{"compound": "HfCu4In", "space_group": "R-3m", "method": "r2SCAN", "unit cell volume (hexagonal axes) [Å³]": 522.7, "number of formula units Z": 6}
{"compound": "Mg3FePt2", "space_group": "Fd-3m, no. 227", "method": "PBE", "unit cell volume (Z = 16) [Å³]": 1658, "volume per atom [Å³]": 17.27}
{"compound": "AlB2-type LuB2", "space_group": "P6/mmm, no. 191", "method": "PBEsol", "unit cell volume (3 atoms) [Å³]": 32.59}
{"compound": "ordered CuIn0.5Ga0.5O2", "space_group": "R-3m, no. 166", "method": "HSE06", "unit cell volume (hexagonal axes, 48 atoms) [Å³]": 592.6}
{"compound": "Na2ClI", "space_group": "R-3m, no. 166", "method": "LDA", "unit cell volume (hexagonal axes) [Å³]": 304.9, "number of formula units Z": 3, "volume per atom [Å³]": 25.41}
{"compound": "ScZr4In5", "space_group": "P4/mmm, no. 123", "method": "r2SCAN+D3(BJ)", "unit cell volume [Å³]": 215.8, "number of formula units Z": 1}
{"compound": "NaLi2AcP2", "space_group": "P-3m1, no. 164", "method": "HSEsol", "unit cell volume (Z = 1) [Å³]": 118.5}
{"compound": "alpha-quartz SiO2", "space_group": "P3121, no. 152", "method": "PBEsol", "unit cell volume [Å³]": 116.1, "number of formula units Z": 3, "volume per atom [Å³]": 12.90}
{"compound": "rock-salt HgS", "method": "PET-OMat-S (machine-learned potential)", "unit cell volume [Å³]": 173.7, "number of formula units Z": 4}
{"compound": "Fe4Al", "space_group": "I4/m", "method": "r2SCAN", "unit cell volume [Å³]": 120.4, "number of atoms in the cell": 10}
{"compound": "SrAu5", "space_group": "R32, no. 155", "method": "r2SCAN", "unit cell volume (hexagonal axes, Z = 3) [Å³]": 398.3, "volume per atom [Å³]": 22.13}
{"compound": "BaCaNi", "space_group": "P21/m, no. 11", "method": "SevenNet-0 (machine-learned potential)", "remark": "doubtful: it relaxed to a cell whose proportions differ from the given one's by over 8%", "unit cell volume (6 atoms) [Å³]": 206.6}
{"compound": "Cd2SnO4", "space_group": "Pbam, no. 55", "method": "PBE", "unit cell volume [Å³]": 186.3, "number of atoms in the cell": 14}
{"compound": "W2Mo2TeS3Se4", "space_group": "Pm", "method": "PBE+D3(BJ)", "unit cell volume [Å³]": 232.2, "number of atoms in the cell": 12}
{"compound": "RuNi3Si8", "space_group": "Cmmm, no. 65", "method": "MACE-MPA-0 (machine-learned potential)", "unit cell volume [Å³]": 333.4, "number of formula units Z": 2}
{"compound": "Y6In3O2", "space_group": "I4/mmm", "method": "PBEsol", "unit cell volume (Z = 2) [Å³]": 523.5, "volume per atom [Å³]": 23.80}
{"compound": "C15 ScAl2", "space_group": "Fd-3m, no. 227", "method": "AM05", "unit cell volume [Å³]": 427.0, "number of atoms in the cell": 24}
{"compound": "YNiGa3", "space_group": "Cmmm, no. 65", "method": "LAK", "unit cell volume (Z = 4) [Å³]": 375.3}
{"compound": "HgAlInSe4", "space_group": "I-4", "method": "PET-OMAD-S (machine-learned potential)", "unit cell volume [Å³]": 379.1, "number of atoms in the cell": 14}
{"compound": "ScTiAuGa", "space_group": "P4mm, no. 99", "method": "HSE12", "unit cell volume (Z = 1) [Å³]": 69.80, "volume per atom [Å³]": 17.45}
{"compound": "TiMo3", "space_group": "Immm, no. 71", "method": "r2SCAN", "unit cell volume (8 atoms) [Å³]": 124.9}
{"compound": "ordered K0.5Na0.5InTe2", "space_group": "I422, no. 97", "method": "r2SCAN", "unit cell volume (16 atoms) [Å³]": 537.5}
{"compound": "Mn2HgSeTe2", "space_group": "Cm, no. 8", "method": "r2SCAN", "remark": "not the ground state", "unit cell volume (12 atoms) [Å³]": 370.7, "volume per atom [Å³]": 30.89}
{"compound": "TiCl2", "space_group": "P63/mmc, no. 194", "method": "HSE06+D3", "unit cell volume [Å³]": 118.1, "number of atoms in the cell": 6, "volume per atom [Å³]": 19.68}